First-principles data

| Crystal | Space group | Functional | Result |
|---|---|---|---|
| BaCuSbSe3 | Cmcm, no. 63 | DFT-HSE06 | conventional cell volume 624.2 Å³; number of formula units Z 4 |
| GeZnSSe | P-6m2 | DFT (LDA) | unit cell volume 196.3 Å³; number of formula units Z 2 |
| AgBiS2 | R-3m, no. 166 | SevenNet-0 (machine-learned potential) | unit cell volume (hexagonal axes, 12 atoms) 271.4 Å³ |
| BaAgSeF | P4/nmm, no. 129 | r2SCAN+rVV10 | cell volume V 175.9 Å³; number of atoms in the cell 8; volume per atom 21.99 Å³ |
| Bi3Te4I | R3m, no. 160 | HSE06+D3 | conventional cell volume (hexagonal axes, Z = 3) 809.3 Å³ |
| ScYO3 | R3c, no. 161 | PET-MAD-S 1.6 (machine-learned potential) | conventional cell volume (hexagonal axes) 384.9 Å³; number of formula units Z 6 |
| YSeO3F | P21/m | DFT-PBEsol | unit cell volume 197.7 Å³; number of formula units Z 2; volume per atom 16.48 Å³ |
| DyGeTe3 | P-31m | rVV10 | cell volume V (10 atoms) 341.8 Å³ |
| Cs2RbBiCl6 | Fm-3m | PET-OMat-S+D3(BJ) (machine-learned potential) | unit-cell volume 1534 Å³; number of atoms in the cell 40 |
| Lu7CdW4O24 | P1 | r2SCAN+U | unit cell volume 431.6 Å³; number of formula units Z 1 |
| In4NP3 | P3m1 | DFT-PBEsol | conventional cell volume (Z = 1) 182.1 Å³; volume per atom 22.77 Å³ |
| La7Tl | Fm-3m | SevenNet-0 (machine-learned potential) | volume of the conventional unit cell 1116 Å³; number of atoms in the cell 32 |
| Fe6Ga2B | Fm-3m | DFT-r2SCAN | cell volume V 424.1 Å³; number of formula units Z 4; volume per atom 11.78 Å³ |
| NbMoTe3I | C2/m, no. 12 | r2SCAN+rVV10 | cell volume 663.1 Å³; number of atoms in the cell 24; volume per atom 27.63 Å³ |
| CaCuAsF | P4/nmm, no. 129 | DFT-r2SCAN | unit-cell volume (8 atoms) 130.7 Å³ |
| Sb2AlAs3 | I-4m2, no. 119 | DFT-r2SCAN | conventional cell volume (Z = 2) 340.9 Å³ |